Simulation summary

## Na2In2SeS3 in #5
r2SCAN+rVV10 results
C44: 7.0 GPa
C55: 9.2 GPa
C66: 11.6 GPa
C15: -13.2 GPa
C25: 0.1 GPa
C35: -7.3 GPa

## VRhSn in #216
DFT (r2SCAN) results
C11: 231 GPa
C12: 128 GPa
C44: 50.7 GPa

## C8H12ClN3O in #2
r2SCAN+rVV10 results
C11: 20.4 GPa
C12: 11.6 GPa
C13: 18.2 GPa
C22: 30.3 GPa
C23: 16.5 GPa
C33: 29.2 GPa

## Ti3Ni4P4 in #6
DFT (r2SCAN) results
C46: 0.3 GPa